DFT results

beta-PdCu / r²SCAN / volume of the conventional unit cell: 26.46 Å³ / number of atoms in the cell: 2
rhombohedral Y₂B (R3̄m) / HSE06 / unit cell volume (hexagonal axes, Z = 3): 247.1 Å³ / volume per atom: 27.46 Å³
monoclinic BaSr₂Mn₂Si₄O₁₄ (C2) / r²SCAN / volume of the unit cell (Z = 2): 587.9 Å³
Ba3Tl2O (Cmcm) / r2SCAN+rVV10 / volume of the conventional unit cell (Z = 4): 864.7 Å³
rhombohedral GeMoO₂ (R3̄m) / r2SCAN+rVV10 / unit cell volume (hexagonal axes): 139.4 Å³ / number of atoms in the cell: 12
monoclinic Rb₂WO₂F₄ (Cm) / r²SCAN / cell volume V: 301.0 Å³ / number of formula units Z: 2
HfPtSn (F-43m) / LDA / volume of the unit cell: 246.6 Å³ / number of formula units Z: 4
tetragonal CO₂ (carbon dioxide) (P4₃2₁2) / PBEsol / unit cell volume: 90.83 Å³ / number of formula units Z: 4 / volume per atom: 7.569 Å³
cubic Mn₃TiN₄ (Pm3̄m) / r²SCAN / conventional cell volume (Z = 1): 74.16 Å³
Sn3SSe5 (R3) / PET-MAD-S 1.6+D3(BJ) (machine-learned potential) / unit cell volume (hexagonal axes): 690.1 Å³ / number of formula units Z: 3 / volume per atom: 25.56 Å³
rhombohedral SrRhF₆ (R3̄) / HSE06 (remark: doubtful: it relaxed to a cell whose proportions differ from the given one's by over 8%) / conventional cell volume (hexagonal axes): 435.6 Å³ / number of formula units Z: 3 / volume per atom: 18.15 Å³
orthorhombic Rb₂InBi (Cmcm) / SG4 / conventional cell volume (Z = 4): 646.9 Å³
orthorhombic SiHfO₄ (Cmmm) / PET-OMat-S (machine-learned potential) / unit cell volume (12 atoms): 124.1 Å³
monoclinic Zr₆AlGe (Cm) / r²SCAN / cell volume (Z = 20): 3371 Å³
cubic MgPt₂Ga (Fm3̄m) / PET-OMat-S (machine-learned potential) / volume of the conventional unit cell (Z = 4): 247.3 Å³ / volume per atom: 15.45 Å³
tetragonal MnCuP (P4/nmm) / HSE06+D3 / cell volume: 81.18 Å³ / number of formula units Z: 2
tetragonal Sr₂CuCrO₃S (P4/nmm) / r²SCAN / unit-cell volume: 234.3 Å³ / number of formula units Z: 2
rhodium(III) oxide(II) / r²SCAN / conventional cell volume (20 atoms): 203.0 Å³ / volume per atom: 10.15 Å³
orthorhombic AuGa₃ (Amm2) / PET-OMat-S (machine-learned potential) / conventional cell volume (Z = 2): 151.1 Å³ / volume per atom: 18.88 Å³
hexagonal SmTaB₄ (P6/mmm) / r2SCAN+rVV10 / unit cell volume (6 atoms): 63.60 Å³
orthorhombic KNb₃O₈ (potassium triniobate) (Cmcm) / BLYP / unit cell volume: 773.8 Å³ / number of atoms in the cell: 48 / volume per atom: 16.12 Å³
ZrNb2MoB4 (R-3m) / r²SCAN / conventional cell volume (hexagonal axes): 298.5 Å³ / number of formula units Z: 3
trigonal MgZn₂O₃ (P3m1) / PBEsol / volume of the conventional unit cell (Z = 2): 142.4 Å³
SrZrAs2O8 (C2/m) / PBEsol / cell volume (24 atoms): 359.2 Å³